DFT results

r2SCAN meta-GGA run on Ti3FeAs2 (P-4m2) finished: n(Ti 3d) per atom summed over filled states = 3.1, occupied Ti 3d band centre relative to EF = -2.09 eV, n(Fe 3d) per atom summed over filled states = 6.8, occupied Fe 3d band centre relative to EF = -2.56 eV, n(As 4s) per atom summed over filled states = 1.5, occupied As 4s band centre relative to EF = -12.41 eV
PBE+U run on inverse spinel CuFe2O4 (Imma) finished: spin magnetic moment of Cu = 0.54 Bohr magnetons, spin magnetic moment of Fe = 3.84 Bohr magnetons
r2SCAN meta-GGA run on Y2Pd6B (Fm-3m, cubic) finished: ⟨q_Bader⟩(Y) = 1.80 e, ⟨q_Bader⟩(Pd) = -0.62 e, ⟨q_Bader⟩(B) = 0.14 e
HSE06 hybrid DFT run on C14H10N4 (P-1, triclinic) finished: theoretical bandgap energy = 3.46 eV
r2SCAN+rVV10 run on Nb6C5 (021) on AgGaSe2 (101) (remark: this method failed a lab check: work of separation) finished: ideal work of separation = 1.76 J/m2
r2SCAN meta-GGA run on DyZnAl (P63/mmc) finished: shear modulus of elasticity = 59.8 GPa, Young's modulus (Y) = 143 GPa, lateral contraction ratio ν = 0.19, mass density = 6.90 g/cc, modulus of hydrostatic compression = 74.7 GPa, A^U = 0.52
r2SCAN+rVV10 run on ZnPb2I6 (C2/m, monoclinic) finished: lowest Γ-point phonon frequency excluding acoustic modes (imaginary reported as negative) = -49.75 1/cm
r2SCAN+U run on ZnNi9O10 (P-1, triclinic) finished: single-crystal elastic constant C45 = -2.6 GPa, single-crystal elastic constant C46 = -9.3 GPa, single-crystal elastic constant C56 = -4.9 GPa